| Compound | Symmetry | Functional | Result |
|---|---|---|---|
| LaCoTcO6 | P312 | HSE06 | calculated minimum direct energy gap 1.82 eV |
| ordered NaHg₀.₅Cd₀.₅Br₃ | R3, #146 | r2SCAN+rVV10 | calculated minimum direct energy gap 1.88 eV; calculated energy gap including spin-orbit interaction 1.82 eV |
| AgZnPdF₆ | C2/c, #15 | r2SCAN | calculated minimum direct energy gap 0.52 eV |
| PdP₂S₆ | C2, #5 | HSE06 | calculated minimum direct energy gap 1.51 eV; calculated energy gap including spin-orbit interaction 1.27 eV |